Calculated properties

According to DFT (r2SCAN), Ca4AgZn (space group P4/mmm) has a shear elastic modulus of 14.0 GPa, a tensile modulus of 35.8 GPa, a Poisson ratio of 0.28, a theoretical density of 3.03 g/cc, a bulk modulus −V(∂P/∂V) of 27.2 GPa and an A_U of 0.07.